Simulation summary

formula, symmetry, system, method, remark, result
Y4Hf3O12, P-1, "Mg on Y's site, site 2i at 0.11 0.13 0.4", r²SCAN with HSE06 band edges, -, "zero-phonon line for electron capture in charge state 0 4.81 eV; Franck–Condon relaxation energy on electron trapping by the 0 charge state 1.38 eV; ⟨ħω⟩ (e⁻ capture, initial q = 0) 51 meV; Huang–Rhys factor S (lower bound, electron capture, q = 0) 26.9; classical nonradiative multiphonon (NMP) barrier for electron capture in charge state 0 2.14 eV; photoluminescence peak energy for radiative recombination of a conduction-band electron with the defect in charge state 0 3.43 eV"
tetragonal perovskite BaTiO₃, -, substitutional Cu impurity at the Ba site (CuBa), DD-RSH-CAM, "By its imaginary polar vibration the perfect crystal would distort at 0 K, and these numbers are for the undistorted form", "zero-phonon line for electron capture in charge state +1 3.65 eV; Franck–Condon relaxation energy on electron trapping by the +1 charge state 1.40 eV; ⟨ħω⟩ (e⁻ capture, initial q = +1) 77 meV; Huang–Rhys factor S (lower bound, electron capture, q = +1) 18.1; classical nonradiative multiphonon (NMP) barrier for electron capture in charge state +1 0.90 eV; photoluminescence peak energy for radiative recombination of a conduction-band electron with the defect in charge state +1 2.25 eV"
BaTeS₃, #62, Ba self-interstitial (Baᵢ), r²SCAN+rVV10 with HSE06 band edges, further charges may be stable, "zero-phonon line for electron capture in charge state +1 1.42 eV; Franck–Condon relaxation energy on electron trapping by the +1 charge state 0.67 eV; ⟨ħω⟩ (e⁻ capture, initial q = +1) 18 meV; Huang–Rhys factor S (lower bound, electron capture, q = +1) 36.9; classical nonradiative multiphonon (NMP) barrier for electron capture in charge state +1 0.21 eV; photoluminescence peak energy for radiative recombination of a conduction-band electron with the defect in charge state +1 0.75 eV"
wurtzite ZnO, #186, substitutional Ag impurity at the Zn site (AgZn), r²SCAN with HSE06 band edges, further charges may be stable, "zero-phonon line for electron capture in charge state 0 1.09 eV; Franck–Condon relaxation energy on electron trapping by the 0 charge state 0.65 eV; ⟨ħω⟩ (e⁻ capture, initial q = 0) 57 meV; Huang–Rhys factor S (lower bound, electron capture, q = 0) 11.5; classical nonradiative multiphonon (NMP) barrier for electron capture in charge state 0 0.07 eV"